First-principles data

[r2SCAN meta-GGA] As2 P3 Y1 (P-1): volume = 21.8 Å³/atom
[r2SCAN+rVV10] As1 Co1 (P6_3/mmc): formation energy = -0.19 eV/atom; vs measured: As1 Co1 (Pnma): formation enthalpy -0.21 eV/atom (298.15 K)
[PBE+U] minrecordite (CaZnC2O6): ε(0) = 10.3
[r2SCAN+D3(BJ)] As1 Bi1 In2 (P4mm), 2D sheet, 1 ML: cleavage energy = 0.57 J m⁻²